First-principles data

compound	space group	system	method	remark	result
film of orthorhombic MgB7 (010) on rhombohedral BaTiO3 (11-20)	-	-	r2SCAN+rVV10	-	work of interfacial separation 2.47 J/m^2; shortest nearest-neighbour distance across the interface 1.45 Å; interface dipole potential 0.06 eV
OsMoKO6	P-31m	-	r²SCAN	-	V/N 15.4 Å^3/atom
ScSe2	C2/m	-	r2SCAN+SOC	The undoped crystal's own electrons and holes change the coefficient by 10 μV/K or more up to 10¹⁹ per cm³ at 600 K and up to 10¹⁹ at 900 K, and the second set's often at heavier doping and lower temperature too. Those values hang on the gap, and on giving electrons and holes the same relaxation time. r2SCAN usually makes a gap too narrow. HSE06 gives these bands a gap of 0.87 eV	undoped electrical conductivity over relaxation time along the best-conducting direction at room temperature 0.0017 ×10¹⁸ per Ω m s; undoped electrical conductivity over relaxation time along the best-conducting direction at 600 K 0.19 ×10¹⁸ per Ω m s; undoped electrical conductivity over relaxation time along the best-conducting direction at 900 K 1.1 ×10¹⁸ per Ω m s; undoped conductivity-to-relaxation-time ratio in the second most conductive principal direction at room temperature 0.0015 ×10¹⁸ per Ω m s; undoped conductivity-to-relaxation-time ratio in the second most conductive principal direction at 600 K 0.18 ×10¹⁸ per Ω m s; undoped conductivity-to-relaxation-time ratio in the second most conductive principal direction at 900 K 1.1 ×10¹⁸ per Ω m s
TaHf3NaC3S2	R3m	-	r²SCAN	-	mass density 9.63 g/cm³; energy relative to competing phases 35 meV atom⁻¹; cohesive energy (E_coh) 6.95 eV atom⁻¹; D(EF) 0.11 per eV per atom
ULi3O4	I4/mmm	-	r2SCAN+U	-	me* 2.60 mₑ
NiPd2Cu	R-3m	-	r²SCAN	-	magnetization M 0.33 μB/atom
Hf2MgLiB6	P-3m1	-	r²SCAN	-	weighted surface energy γ̄ (Wulff shape) 0.48 J/m^2; proportion of the equilibrium particle surface occupied by the dominant facet type 88 %; flatness of the Wulff polyhedron 14.20; crystal elongation from the Wulff construction 1
Cr3Mn2NaS8	R3m	-	r²SCAN	-	formation enthalpy -1.03 eV atom⁻¹
SnAg2BaSeS3	P1	-	r2SCAN+rVV10	-	hole effective mass mh* at 22° from the (001) normal 0.34 mₑ; effective mass of holes in a direction inclined at 22° to [1−10] 0.40 mₑ; effective mass of holes in a direction inclined at 6° to [110] 0.81 mₑ
Mg2CdSeS2	Cmc21	-	r²SCAN	-	Frohlich mass (hole) 1.7 mₑ; Fröhlich effective mass for electrons 0.25 mₑ
AlZn2	P-3m1	-	r²SCAN	-	real relative permittivity (n² − k²) at 633 nm -33; imaginary permittivity ε″ at 633 nm 23
NiP2TeO9	Pnma	-	r2SCAN+U	-	b-axis hole effective mass 8.0 mₑ; c-axis hole effective mass 34 mₑ
SrPtGa4	Cmcm	-	r²SCAN	-	density of states at the Fermi level with spin-orbit coupling 0.28 per eV per atom
In4Ni	R-3m	In-site Mg (12-fold site), 1 in 28	HSE06	-	electronic density of states near the Fermi level (within about 0.4 eV) 0.359 states/eV per atom
GaZnLa3Se7	P63	Zn-site Al	r2SCAN+rVV10 with HSE06 band edges	-	(+/0) charge transition level above the VBM 1.22 eV; (+/0) charge transition level below the CBM 1.24 eV; (0/-) charge transition level above the VBM 1.69 eV; (0/-) charge transition level below the CBM 0.76 eV
Ga2Ag	P-3m1	-	r²SCAN	-	plasma frequency ωp 8.31 eV; root mean square (RMS) electron velocity on the Fermi surface 12.8 ×10⁵ m/s; bulk resistivity × electron mean free path 9.53 ×10⁻¹⁶ Ω m²; ωp,min 6.37 eV; Drude plasma energy (maximum over directions) 9.13 eV; product of bulk resistivity and mean free path (ρ0λ) along the optimal axis 8.12 ×10⁻¹⁶ Ω m²
Al5Rh	Pmma	-	r²SCAN	-	wavelength at the reflectance minimum 740 nm; R at the reflectance dip 65 %
RbLaHgTe3	Cmcm	-	r2SCAN+rVV10	-	effective electron mass in the a direction 0.19 mₑ; electron effective mass along the c axis 0.28 mₑ; electron m* (∥ b) 0.39 mₑ
Cu2SbTe	P-6m2	-	r²SCAN	-	calculated VBM–CBM gap 0.00 eV
TaTiO3	P-1	-	r2SCAN+U	-	mass density 7.89 g/cm³; energy relative to competing phases 82 meV atom⁻¹
C9H11Cl3N2O5	P-1	-	r2SCAN+rVV10	-	me* 30.00 mₑ
HfPt2S3Se3	P3m1	-	r²SCAN	-	hole eff. mass (directional harmonic avg.) 0.354 mₑ
film of tetragonal CdSnAs2 (100) on tetragonal CdZnTe2 (001) [zincblende (100)], fit 3	-	-	r2SCAN+rVV10	-	work of separation (WoS) 1.18 J/m^2; smallest atom-to-atom distance between the two slabs 2.45 Å
a-Ge0.51Ti0.49O2	-	-	r2SCAN+rVV10	a learned potential made the glass	harmonic lattice specific heat CV at 500 K 0.698 J g⁻¹ K⁻¹; harmonic lattice specific heat CV at 600 K 0.728 J g⁻¹ K⁻¹
Au2PdSr6	Pnnm	-	r²SCAN	-	formation enthalpy -0.53 eV atom⁻¹
Zn2Pt2LaBa	P-3m1	-	MACE-MPA-0 (machine-learned potential)	-	lowest Γ-point phonon frequency excluding acoustic modes (imaginary reported as negative) 54.17 cm-1
Zn2CeLaAs2O2	P4mm	-	r²SCAN	-	magnetization M 0.12 μB/atom
Tl4KCl5	Immm	-	r2SCAN+rVV10	-	ΔE_hull 31 meV atom⁻¹; cohesive energy (E_coh) 3.09 eV atom⁻¹; mass density 5.40 g/cm³; SOC-corrected formation energy -1.328 eV atom⁻¹
NiMgO2	P-3m1	temperature: 300	Boltzmann equation in PET-OMat, on a structure that the potential relaxed and DFT didn't	-	orientationally averaged κph at room temperature from the BTE with MLIP force constants 13.20 W/m-K; mean lattice contribution to the thermal conductivity at room temperature with all elements monoisotopic (Boltzmann equation, machine-learnt potential) 14.06 W/m-K; average phonon linewidth-to-frequency ratio at room temperature from the Boltzmann transport equation with a machine-learned interatomic potential 1.52 %; 4-phonon scattering normalised by total scattering for heat-transporting modes at room temperature (phonon Boltzmann equation, MLFF) 8.7 %; phonon mean-free-path at a normalised accumulated thermal conductivity of 0.5 at room temperature (Peierls–Boltzmann equation, ML interatomic potential) 17.2 nm
As5Se8	F-43m	-	r2SCAN+rVV10	-	V/N 25.8 Å^3/atom
Sn2In6Co	P-62m	-	r²SCAN	-	slope of ln(magnetic moment) vs. ln(volume) 12.1; B 50.4 GPa
Cu2K2GeS4	P2/c	-	r2SCAN+SOC	-	intrinsic thermopower at 900 K -634 uV/K